Computed values

Within HSE12s, Hf11Mo (Immm) is found to have a unit cell volume (24 atoms) of 534.5 Å³.

Within MACE-MPA-0 (machine-learned potential), Heusler NbCo2Al (Fm-3m) is found to have a unit cell volume (16 atoms) of 207.5 Å³.

PtCu2 (Fd-3m) was studied in PBEsol, where its unit cell volume equals 298.8 Å³, its number of formula units Z equals 8 and its volume per atom equals 12.45 Å³.

Sc2InAl2N5 (R-3m) was studied in PBE, where its unit cell volume (hexagonal axes) equals 321.0 Å³ and its number of formula units Z equals 3.

Cd8ZnBe7O16 (I-4) was studied in r2SCANh, where its unit cell volume (Z = 2) equals 682.2 Å³.

RbBC (P63/mmc) was studied in HSE06, where its unit cell volume (6 atoms) equals 76.09 Å³.

Cu2C2N2SeS (Pm) was studied in HSE06, where its unit cell volume equals 153.5 Å³, its number of formula units Z equals 1 and its volume per atom equals 19.18 Å³.

Within HSE06, NaBeAs (P4/nmm) is found to have a unit cell volume (Z = 2) of 103.0 Å³.

Within LDA, Li2SnMoO6 (R-3) is found to have a unit cell volume (hexagonal axes) of 305.8 Å³ and a number of formula units Z of 3.

Within r2SCAN, Ba2Sc8Ni7Sb8S2 (P-4m2) is found to have a unit cell volume (Z = 1) of 571.6 Å³.

C12H24N2Se2 (P-1) was studied in r2SCAN+D3(BJ)-ATM+SOC, where its unit cell volume (40 atoms) equals 369.1 Å³.

Cs2AgInI6 (Fm-3m) was studied in PBE+D3(BJ), where its unit cell volume equals 1662 Å³ and its number of formula units Z equals 4.